BiSbO3 in P21 by r2SCAN -> unit-cell volume 352.8 Å³, number of atoms in the cell 20
chromite (FeCr<sub>2</sub>O<sub>4</sub>) by r2SCAN+rVV10 -> volume of the unit cell 577.4 Å³, number of formula units Z 8
WFeCo<sub>3</sub>Cu<sub>3</sub> in P-4m2 by MACE-MPA-0 (machine-learned potential) -> unit cell volume 94.58 Å³, number of atoms in the cell 8
Cu5Au5Sn2 in P2 by HSEsol -> conventional cell volume (12 atoms) 185.7 Å³